[DFT (r2SCAN)] Sn₃SeTe₂ (Immm, #71): ΔEf = -0.3 eV per atom
[N12] Hg₃CaSTe₃ (Amm2, #38): ΔEf = -0.3 eV per atom
[DFT (r2SCAN)] Cs₂KSrPb₂PoC₂O₆F₃ (P3m1, #156): ΔEf = -2.1 eV per atom
[r2SCAN+rVV10] NaKSe (Pnma, #62): ΔEf = -1.3 eV per atom
[DFT (r2SCAN)] Al₃RhMg₃Ge₂ (P-62m, #189): ΔEf = -0.4 eV per atom
[DFT (LDA)] Li2GaScO4 (P2/m) (remark: doubtful: it includes the strain energy of another functional's geometry): ΔEf = -2.8 eV per atom
[DFT (LDA)] tetragonal barium tungstate: ΔEf = -3.0 eV per atom; vs measured: formation enthalpy -402 kcal/mol (298 K)
[r2SCAN+rVV10] C₁₃H₁₁Cl₂N (P-1, #2): ΔEf = -0.1 eV per atom